Q: What does an independent-particle absorption spectrum (r²SCAN+rVV10, shifted to HSE06's gap) give for orthorhombic Li₃AuS₂ [Ibam] (gap: HSE06, wavelength: 589, thickness: 500)?
A: The calculated absorption onset offset E_onset − Eg is 0.59 eV, the polarization-dependent absorption edge shift is 0.49 eV, the absorption coefficient at 589 nm is 0.00 per μm, the maximum theoretical power conversion efficiency (PCE) of a solar absorber layer 500 nm thick is 2.6 %, the refractive index at 589 nm is 2.45 and the birefringence Δn at 589 nm is 0.058.

Task: estimate the an independent-particle absorption spectrum (r²SCAN, shifted to G0W0's gap) result for orthorhombic HfSnS₃ [Pnma] (gap: G0W0, wavelength: 589, thickness: 500).
Answer: calculated absorption onset offset E_onset − Eg 0.47 eV, refractive index at 589 nm 2.91 and birefringence Δn at 589 nm 0.142

Q: What does an independent-particle absorption spectrum (r²SCAN, shifted to HSE06's gap) give for Rb2Na2BeP2 [R-3m] (gap: HSE06, wavelength: 589, thickness: 500)?
A: The calculated absorption onset offset E_onset − Eg is 0.83 eV, the polarization-dependent absorption edge shift is 0.46 eV, the absorption coefficient at 589 nm is 0.28 per μm and the maximum theoretical power conversion efficiency (PCE) of a solar absorber layer 500 nm thick is 12.5 %.

Task: estimate the an independent-particle absorption spectrum (r²SCAN+rVV10, shifted to HSE06's gap) result for double perovskite Cs₂BiCuCl₆ (gap: HSE06, wavelength: 589, thickness: 500).
Answer: calculated absorption onset offset E_onset − Eg 1.10 eV, polarization-dependent absorption edge shift 0.00 eV, absorption coefficient at 589 nm 0.00 per μm, maximum theoretical power conversion efficiency (PCE) of a solar absorber layer 500 nm thick 1.7 %, refractive index at 589 nm 2.28 and birefringence Δn at 589 nm 0.000

Q: What does an independent-particle absorption spectrum (r²SCAN+rVV10, shifted to HSE06's gap) give for rhombohedral Cs₂K₄HgS₃ [R3m] (gap: HSE06, wavelength: 589, thickness: 500)?
A: The calculated absorption onset offset E_onset − Eg is 0.00 eV, the polarization-dependent absorption edge shift is 0.00 eV, the absorption coefficient at 589 nm is 3.03 per μm, the maximum theoretical power conversion efficiency (PCE) of a solar absorber layer 500 nm thick is 25.1 %, the refractive index at 589 nm is 2.14 and the birefringence Δn at 589 nm is 0.236.

Task: estimate the an independent-particle absorption spectrum (r²SCAN, shifted to HSE06's gap) result for rhombohedral KSb(BO₃)₂ [R3̄] (gap: HSE06, wavelength: 589, thickness: 500).
Answer: calculated absorption onset offset E_onset − Eg 0.56 eV, refractive index at 589 nm 1.67 and birefringence Δn at 589 nm 0.089

Q: What does DFT-r2SCAN give for HgGaAsS [R3m] (gap: own, wavelength: 589, thickness: 500)?
A: The calculated absorption onset offset E_onset − Eg is 0.20 eV, the calculated Kane energy at the minimum direct band gap is 6.47 eV, the polarization-dependent absorption edge shift is 0.46 eV, the absorption coefficient at 589 nm is 12.17 per μm and the maximum theoretical power conversion efficiency (PCE) of a solar absorber layer 500 nm thick is 8.4 %.

Q: What does DFT-r2SCAN give for cubic SnS [P2₁3] (gap: own, wavelength: 589, thickness: 500)?
A: The calculated absorption onset offset E_onset − Eg is 0.05 eV, the calculated Kane energy at the minimum direct band gap is 0.97 eV, the polarization-dependent absorption edge shift is 0.00 eV, the absorption coefficient at 589 nm is 6.86 per μm, the maximum theoretical power conversion efficiency (PCE) of a solar absorber layer 500 nm thick is 21.7 % and the refractive index at 589 nm is 3.97.
Experimentally, SnS (orthorhombic) has a refractive index of 3.6 (single crystal, infrared, extrapolated to zero wavelength, excluding lattice and free-carrier parts, infrared reflection).

Q: What does an independent-particle absorption spectrum (r²SCAN, shifted to HSE06's gap) give for calcite-type AlBO₃ (gap: HSE06, wavelength: 589, thickness: 500)?
A: The calculated absorption onset offset E_onset − Eg is 0.59 eV, the polarization-dependent absorption edge shift is 0.11 eV, the absorption coefficient at 589 nm is 0.00 per μm, the maximum theoretical power conversion efficiency (PCE) of a solar absorber layer 500 nm thick is 0.0 % and the Vd is 92.9.

Q: What does an independent-particle absorption spectrum (r²SCAN, shifted to HSE06's gap) give for tetragonal RhOF [P4₂/m] (gap: HSE06, wavelength: 589, thickness: 500)?
A: The calculated absorption onset offset E_onset − Eg is 0.31 eV, the polarization-dependent absorption edge shift is 0.08 eV, the absorption coefficient at 589 nm is 0.42 per μm, the maximum theoretical power conversion efficiency (PCE) of a solar absorber layer 500 nm thick is 16.7 %, the refractive index at 589 nm is 3.29 and the birefringence Δn at 589 nm is 0.308.

Q: What does an independent-particle absorption spectrum (r²SCAN, shifted to HSE06's gap) give for monoclinic Ca₃SbH(BH₄)₂ [P2₁] (gap: HSE06, wavelength: 589, thickness: 500)?
A: The calculated absorption onset offset E_onset − Eg is 0.03 eV, the refractive index at 589 nm is 2.34 and the birefringence Δn at 589 nm is 0.030.

Q: What does an independent-particle absorption spectrum (r²SCAN+rVV10, shifted to HSE06's gap) give for orthorhombic RbKO [Pnma] (gap: HSE06, wavelength: 589, thickness: 500)?
A: The calculated absorption onset offset E_onset − Eg is 0.33 eV, the polarization-dependent absorption edge shift is 0.15 eV, the absorption coefficient at 589 nm is 0.00 per μm, the maximum theoretical power conversion efficiency (PCE) of a solar absorber layer 500 nm thick is 0.0 %, the refractive index at 589 nm is 1.82 and the birefringence Δn at 589 nm is 0.032.

Task: estimate the an independent-particle absorption spectrum (r²SCAN, shifted to HSE06's gap) result for orthorhombic Sr₄SnTe₅ [Imm2] (gap: HSE06, wavelength: 589, thickness: 500).
Answer: calculated absorption onset offset E_onset − Eg 0.00 eV, refractive index at 589 nm 3.31 and birefringence Δn at 589 nm 0.654

Task: estimate the an independent-particle absorption spectrum (r²SCAN+D4, shifted to HSE06's gap) result for orthorhombic AuBr [Cmcm] (gap: HSE06, wavelength: 589, thickness: 500).
Answer: calculated absorption onset offset E_onset − Eg 0.65 eV, polarization-dependent absorption edge shift 0.83 eV, absorption coefficient at 589 nm 0.00 per μm, maximum theoretical power conversion efficiency (PCE) of a solar absorber layer 500 nm thick 1.5 %, refractive index at 589 nm 2.32 and birefringence Δn at 589 nm 0.585

Task: estimate the an independent-particle absorption spectrum (PBE, shifted to HSE06's gap) result for hexagonal AlSF [P6̄m2] (gap: HSE06, wavelength: 589, thickness: 500).
Answer: calculated absorption onset offset E_onset − Eg 1.32 eV, polarization-dependent absorption edge shift 0.64 eV, absorption coefficient at 589 nm 0.00 per μm, maximum theoretical power conversion efficiency (PCE) of a solar absorber layer 500 nm thick 0.5 % and Vd 30.3

Task: estimate the an independent-particle absorption spectrum (r²SCAN, shifted to HSE06's gap) result for tetragonal AgNbMoO₆ [P4̄2₁m] (gap: HSE06, wavelength: 589, thickness: 500).
Answer: calculated absorption onset offset E_onset − Eg 0.24 eV, refractive index at 589 nm 2.53 and birefringence Δn at 589 nm 0.088